Computed values

GGA-PBEsol predicts that Al₄CrFe₅ (#123) has an average DOS within approximately ±0.2 eV of the Fermi level of 1.032 states/eV per atom, a spin polarization ratio near the Fermi energy of -55.35 % and a largest local spin magnetic moment μ_spin of 0.751 Bohr magnetons.
r²SCAN gives As₂TiZr₃ (#71) a 4d-projected local density of states at the Fermi level per eV per zirconium atom of 0.51, a 3d-projected local density of states at the Fermi level per eV per titanium atom of 0.51, a 4s-projected local density of states at the Fermi level per eV per arsenic atom of 0.006 and a 4p-projected local density of states at the Fermi level per eV per arsenic atom of 0.056.